Calculations on In3PO4 (space group P63, No. 173) with r2SCAN+SOC yield a valence-band spin splitting of 5 meV and an energy separation of the spin-split conduction bands of 2 meV.
Calculations on Bi12GeO20 (space group I23) with an optimally tuned hybrid with spin-orbit coupling yield a theoretical E_g of 3.54 eV. Measurements on it find an optical gap of 3.0 eV (approximate absorption edge).
Calculations on Cu3P2 (space group P42/nmc, No. 137) with MACE-MPA-0 (machine-learned potential) yield a formation energy of 0.02 eV per atom.
With the study of a defect (r2SCAN, along one configuration coordinate), we obtain for nitrogen at the oxygen position (NO) in AlGaCu2O4 (space group C2/c, No. 15) a room-temperature linewidth of the acceptor emission band of 0.21 eV.
Calculations on PtTe2F (space group C2/m) with r2SCAN+rVV10 shifted to the HSE06 gap yield a refractive index at 589 nm in a direction 32° from the a axis of 3.65, a n(589 nm) at 45° from c of 4.55 and a refractive index n along [010] at λ = 589 nm of 5.21.
Calculations on UKBr6 (space group Cc, No. 9) with r2SCAN+rVV10 yield a maximum local spin magnetic moment μ_spin within a sphere of 1.20 μ_B and a relative energy of the lowest-lying non-altermagnetic spin structure (lowest altermagnet taken as zero) of -0.3 meV per magnetic atom.
Calculations on NaB3S5 (space group Pna21) with r2SCAN+rVV10 yield a modulus of elasticity in shear of 18 GPa and a Young's modulus (Y) of 47 GPa.
Calculations on ordered RhIn0.75Ga0.25 (space group P4/mmm, No. 123) with DFT (r2SCAN) yield a bulk modulus K of 179 GPa.
With r2SCAN+rVV10, we obtain for the (001) orthorhombic PdSe2 surface a surface IP of 4.96 eV.
Calculations on CaEu2Al2Ge4 (space group C2/m) with DFT (r2SCAN) yield a magnetisation μ_0M of 0.80 T and a Fermi-level spin polarization of 80 %.
Calculations on La6C2NSe3 (space group C2/m, No. 12) with DFT (r2SCAN) yield a bulk modulus K of 88 GPa.
Calculations on Pd3Au2Zn2 (space group R-3m) with DFT (r2SCAN) yield a (ρλ)_max (worst transport axis) of 15.4 ×10⁻¹⁶ Ω m².
With r2SCAN+rVV10, we obtain for a Pt(111) [Fm-3m]/Er(0001) [P63/mmc] junction a work of interfacial separation of 5.48 J/m^2, a smallest cross-interface atomic separation of 2.62 angstrom and a Φ(Pt) − Φ(Er) of 2.35 eV.
With DFT (r2SCAN), we obtain for Nb7BaO9 (space group P4/mmm, No. 123) a mean vibrational wavenumber of the Ba sublattice of 97 cm⁻¹, a mean vibrational wavenumber of the Nb sublattice of 211 cm⁻¹ and a mean vibrational wavenumber of the O sublattice of 433 cm⁻¹.
Calculations on CaNiAlSi2 (space group I-4m2) (on the lattice of CaPdAlSi2) with mBEEF yield an electronic DOS in a window of about ±0.2 eV centered on the Fermi energy of 0.256 states/eV per atom.
With r2SCAN+rVV10, we obtain for AsI3 (space group R-3, No. 148) an rms atomic displacement of arsenic per Cartesian direction at 298 K of 0.159 angstrom and an rms atomic displacement of iodine per Cartesian direction at 298 K of 0.162 angstrom.
With r2SCAN+U, we obtain for Ba2Cu7As6O24 (space group P-1, No. 2) a MFP above which phonons contribute half of κ_L at 300 K from the Boltzmann transport equation with r²SCAN+U of 24.6 nm, a four-phonon contribution to the total scattering rate of heat-carrying phonons at 300 K (BTE, r2SCAN+U) of 16.3 % and a ratio of polycrystalline (50 nm grains) to single-crystal lattice thermal conductivity at 300 K in r2SCAN+U of 71.6 %.
Calculations on Bi2Ge2S5 (space group P-3m1, No. 164) with r2SCAN+rVV10 shifted to the HSE06 gap yield a theoretical onset–gap separation (E_onset − E_gap) of 0.38 eV, a direct optical absorption onset E_onset at 10 μm⁻¹ of 1.67 eV, a direct contribution to the absorption coefficient at 589 nm of 32 per μm and a maximum theoretical PV efficiency for a 0.5-micrometer-thick absorber (direct absorption only) of 23.7 %.
With DFT (r2SCAN), we obtain for AlPt2Y (space group Pnma, No. 62) a d_NN(Pt–Al) of 2.53 angstrom and a d_NN(Y–Pt) of 3.01 angstrom.
With DFT (r2SCAN), we obtain for Ni2GdAs2 (space group I4/mmm, No. 139) a Ni quadrupolar coupling constant C_Q (absolute value) of 5.78 MHz, a highest nuclear quadrupole resonance frequency of nickel of 2.89 MHz, a principal component of the electric field gradient at the arsenic site of 15.3 ×10²¹ V/m², an asymmetry parameter of the electric field gradient at As of 0.00, an As quadrupolar coupling constant C_Q (absolute value) of 115 MHz and a highest nuclear quadrupole resonance frequency of arsenic of 57.6 MHz.
Calculations on a nanosheet of PdLi2Br6 (space group P-31m, No. 162) (number of layers: 2) with vdW-DF2 yield an energy of cleavage of 0.21 J/m^2.
With DFT (r2SCAN), we obtain for MnTl2Na2O6 (space group C2/m, No. 12) a V/N of 13.5 A^3/atom.
Calculations on BaBOF3 (space group P21/c, No. 14) with DFT (r2SCAN) yield an n-type DOS effective mass of 0.55 m₀, an effective density of states in the conduction band at 300 K of 1e+19 per cm³, a CB1–CB2 separation of 0.24 eV, a valence-band hole effective mass of 7.6 m₀, an effective hole mass for density of states calculations of 7.9 m₀ and a N_v at 300 K of 5.6e+20 per cm³.
Calculations on O vacancy in K3OI (space group Pm-3m) with r2SCAN+rVV10 with HSE06 band edges (remark: further charges may be stable) yield a luminescence band width at 300 K for capture of an electron by the defect with charge +2 of 0.40 eV.